1. trigonal TlAlW2O8 (space group P-3m1, trigonal): PBEsol unit cell volume 198.0 Å³, number of atoms in the cell 12, volume per atom 16.50 Å³
2. orthorhombic magnesium germanium diphosphide (MgGeP2) (space group Amm2, orthorhombic): r2SCAN volume of the unit cell 716.9 Å³, number of atoms in the cell 32
3. orthorhombic SrLa3MgAlO8 (space group Amm2, orthorhombic): r2SCAN unit-cell volume 368.2 Å³, number of formula units Z 2, volume per atom 13.15 Å³
4. orthorhombic Gd2AgSi3 (space group Fddd, orthorhombic): r2SCAN+rVV10 unit cell volume (Z = 16) 1924 Å³, volume per atom 20.04 Å³
5. trigonal TaNi2As2 (space group P-3m1, trigonal): PBEsol volume of the conventional unit cell (Z = 1) 74.28 Å³
6. zinc-blende AlP (space group F-43m): PET-OMAD-S (machine-learned potential) volume of the conventional unit cell 163.7 Å³, number of atoms in the cell 8
7. monoclinic sodium tetrachloroiodate (NaICl4) (space group C2/m, monoclinic): r2SCAN volume of the conventional unit cell (Z = 4) 704.2 Å³
8. 6R-CaGe2 (space group R-3m): MACE-MPA-0 (machine-learned potential) unit cell volume (hexagonal axes, Z = 6) 426.4 Å³
9. monoclinic BaCaMn4Sb4 (space group Pm, monoclinic): PET-OMat-S (machine-learned potential) (remark: doubtful: it relaxed to a cell whose proportions differ from the given one's by over 8%) unit cell volume 245.5 Å³, number of formula units Z 1
10. rhombohedral Mg2PbHg4Se7 (space group R3m, rhombohedral): r2SCAN unit-cell volume (hexagonal axes) 1256 Å³, number of atoms in the cell 42
11. Sc2SbTe (space group P4/mmm): r2SCAN unit-cell volume (4 atoms) 101.6 Å³
12. rhombohedral Y2Si (space group R-3m, rhombohedral): PET-OMat-S (machine-learned potential) unit cell volume (hexagonal axes, Z = 3) 268.8 Å³
13. PdNi (space group Fd-3m): r2SCAN cell volume (32 atoms) 417.2 Å³
14. monoclinic Cs3KAg2As2 (space group Pm, monoclinic): HSE06 conventional cell volume 289.2 Å³, number of formula units Z 1, volume per atom 36.16 Å³
15. cubic molybdenum monocarbide (MoC) (space group F-43m, cubic): LDA unit cell volume (8 atoms) 98.56 Å³
16. iridarsenite (iridium diarsenide) (space group P2_1/c, monoclinic): optB86b-vdW unit cell volume 213.1 Å³, number of formula units Z 4
17. beta-pyrochlore CsOs2O6: PBEsol cell volume 1034 Å³, number of formula units Z 8, volume per atom 14.36 Å³
18. trigonal SrIr2O6 (space group P-31m, trigonal): r2SCAN unit cell volume (Z = 1) 126.5 Å³
19. rhombohedral LaCd12Zn3NTe15 (space group R3m, rhombohedral): HSEsol unit cell volume (hexagonal axes, 96 atoms) 3056 Å³
20. Na2Li2MgZnTe4 (space group Cm): r2SCAN unit cell volume 544.6 Å³, number of atoms in the cell 20, volume per atom 27.23 Å³
21. trigonal TaReS3Te (space group P3m1, trigonal): optB86b-vdW volume of the unit cell (6 atoms) 123.0 Å³
22. alpha-quartz GeO2 (space group P3221): MACE-MPA-0 (machine-learned potential) cell volume (Z = 3) 129.3 Å³, volume per atom 14.37 Å³
23. cubic ScIr3C (space group Pm-3m, cubic): LDA conventional cell volume (Z = 1) 66.78 Å³, volume per atom 13.36 Å³
24. triclinic Zr2ON2 (space group P1, triclinic): r2SCAN unit cell volume (40 atoms) 522.0 Å³